Calculated properties

crystal, symmetry, functional, CV at 50 K [J/(mol K)], CV at 100 K [J/(mol K)], CV at 200 K [J/(mol K)], CV at 298 K [J/(mol K)], CV at 600 K [J/(mol K)], CV at 1000 K [J/(mol K)]
norbergite-type BFe3O6, -, r2SCAN+U, 13, 55, 127, 171, 223, 239
BaSr2Bi2, P-3m1, r2SCAN+rVV10, 81.5, 110.5, 121.0, 123.0, 124.5, 124.5
cubic F3InZn, No. 221, r²SCAN, 43.0, 78.5, 107.0, 115.5, 122.5, 124.0
orthorhombic B3CaCrO7, No. 67, r2SCAN+U, 11, 44, 114, 168, 248, 278
monoclinic F6Hg3S2V, No. 12, r2SCAN+U+rVV10, 89, 152, 228, 259, 288, 295
monoclinic C2N2PbS2, No. 15, r2SCAN+rVV10, 49.7, 84.7, 115.5, 131.6, 151.9, 163.1
monoclinic C3Ta2V2, No. 12, r²SCAN, 17.5, 52.5, 97.3, 125.3, 158.2, 168.7
monoclinic AsGePZn, No. 9, r²SCAN, 23.6, 52.4, 80.8, 90.0, 97.2, 98.8
BaCaMg2Si2, P-3m1, r²SCAN, 42.0, 89.4, 127.8, 139.2, 147.0, 148.8
trigonal BaGeO6Pt, No. 149, r²SCAN, 36.0, 76.5, 135.9, 171.0, 207.9, 217.8
triclinic HfNa2O7Si2, No. 2, r²SCAN, 35, 94, 169, 211, 266, 286
rocksaline MgMoN2, -, r²SCAN, 2.0, 14.8, 46.4, 67.2, 89.6, 96.0
trigonal AsGaGeS, No. 156, r2SCAN+rVV10, 26.4, 54.4, 82.4, 91.2, 97.6, 98.8
hexagonal Co3Ru, No. 187, r²SCAN, 18.4, 56.8, 85.2, 92.8, 98.0, 99.2
orthorhombic B2BiCaGaO7, No. 35, r²SCAN, 29, 78, 151, 198, 263, 284
AgInSeS, Cc, r2SCAN+rVV10, 41.6, 67.6, 88.4, 94.0, 98.4, 99.2